[r2SCAN meta-GGA] BaVS3 in Cc: E_above_hull = 6 meV atom⁻¹, cohesion energy = 4.78 eV/atom, density ρ = 3.98 g/cm^3 [expt.: BaVS3 (hexagonal, P63/mmc): density 4.28 g/cm³ (X-ray diffraction)]
[r2SCAN+rVV10] RbYMgTe3 in Cmcm: E_above_hull = 9 meV atom⁻¹, cohesion energy = 3.86 eV/atom, density ρ = 4.56 g/cm^3, formation enthalpy with spin-orbit coupling = -1.432 eV/atom
[r2SCAN+rVV10] Ba3VS5 in Pnma: E_above_hull = 0.0 meV atom⁻¹, cohesion energy = 5.04 eV/atom, density ρ = 4.20 g/cm^3
[r2SCAN+rVV10] RbMgAcCl6 in P-31c: E_above_hull = 110 meV atom⁻¹, cohesion energy = 4.08 eV/atom, density ρ = 3.12 g/cm^3, formation enthalpy with spin-orbit coupling = -2.486 eV/atom
[r2SCAN+rVV10] Sb2Se2BrCl in P3m1: E_above_hull = 45 meV atom⁻¹, cohesion energy = 2.83 eV/atom, density ρ = 4.94 g/cm^3, formation enthalpy with spin-orbit coupling = -0.523 eV/atom
[r2SCAN meta-GGA] CaVSbO6 in P-31c: E_above_hull = 87 meV atom⁻¹, cohesion energy = 5.28 eV/atom, density ρ = 4.52 g/cm^3, formation enthalpy with spin-orbit coupling = -2.352 eV/atom
[r2SCAN meta-GGA] Sr6Sc2Al4O15 in C2: E_above_hull = 0.0 meV atom⁻¹, cohesion energy = 6.17 eV/atom, density ρ = 4.37 g/cm^3
[r2SCAN+rVV10] C12H9InO6 in Pmc2_1: E_above_hull = 156 meV atom⁻¹, cohesion energy = 5.30 eV/atom, density ρ = 2.27 g/cm^3
[r2SCAN meta-GGA] Na6RhF12 in P-1: E_above_hull = 47 meV atom⁻¹, cohesion energy = 3.53 eV/atom, density ρ = 2.97 g/cm^3
[r2SCAN+rVV10] C9H7BrN2O in P21/c: E_above_hull = 343 meV atom⁻¹, cohesion energy = 5.02 eV/atom, density ρ = 1.83 g/cm^3
[r2SCAN+rVV10] InSb2S4I in C2/m: E_above_hull = 35 meV atom⁻¹, cohesion energy = 3.21 eV/atom, density ρ = 5.00 g/cm^3, formation enthalpy with spin-orbit coupling = -0.447 eV/atom
[r2SCAN meta-GGA] Cs3AlTi2O7 in C2/c: E_above_hull = 0.0 meV atom⁻¹, cohesion energy = 5.55 eV/atom, density ρ = 3.93 g/cm^3
[r2SCAN+U] LiNpSb2O8 in Cmmm: E_above_hull = 50 meV atom⁻¹, density ρ = 6.78 g/cm^3
[r2SCAN+rVV10] C8H28AgBiBr8N4 in P-1: E_above_hull = 43 meV atom⁻¹, cohesion energy = 3.68 eV/atom, density ρ = 3.07 g/cm^3, formation enthalpy with spin-orbit coupling = -0.397 eV/atom
[r2SCAN+rVV10] LiBaNpSe3 in Cmcm: E_above_hull = 0.0 meV atom⁻¹, cohesion energy = 4.78 eV/atom, density ρ = 6.24 g/cm^3, formation enthalpy with spin-orbit coupling = -1.927 eV/atom
[r2SCAN+rVV10] LaMg3As3 in P6_3/mmc: E_above_hull = 19 meV atom⁻¹, cohesion energy = 3.76 eV/atom, density ρ = 4.10 g/cm^3
[r2SCAN meta-GGA] RhAsO4 in I4_1md: E_above_hull = 0.0 meV atom⁻¹, cohesion energy = 4.39 eV/atom, density ρ = 6.70 g/cm^3
[r2SCAN meta-GGA] Cs2RuF6 in I4/mmm: E_above_hull = 0.0 meV atom⁻¹, cohesion energy = 4.05 eV/atom, density ρ = 4.33 g/cm^3
[r2SCAN+rVV10] KAsSe2 in Cc: E_above_hull = 0.0 meV atom⁻¹, cohesion energy = 3.06 eV/atom, density ρ = 3.73 g/cm^3
[r2SCAN+rVV10] Cs2LaYSe4 in P-3m1: E_above_hull = 10 meV atom⁻¹, cohesion energy = 4.68 eV/atom, density ρ = 4.98 g/cm^3
[r2SCAN meta-GGA] Cs2FeCuH6 in P-3m1: E_above_hull = 15 meV atom⁻¹, cohesion energy = 2.55 eV/atom, density ρ = 4.11 g/cm^3
[r2SCAN+U] CdPuF6 in R-3m: E_above_hull = 83 meV atom⁻¹, density ρ = 4.66 g/cm^3
[r2SCAN meta-GGA] K2Hf(AsO4)2 in P-3: E_above_hull = 0.0 meV atom⁻¹, cohesion energy = 5.01 eV/atom, density ρ = 3.98 g/cm^3, formation enthalpy with spin-orbit coupling = -2.201 eV/atom
[r2SCAN+rVV10] PuTeBr in Cmcm: E_above_hull = 70 meV atom⁻¹, cohesion energy = 4.14 eV/atom, density ρ = 6.83 g/cm^3, formation enthalpy with spin-orbit coupling = -1.528 eV/atom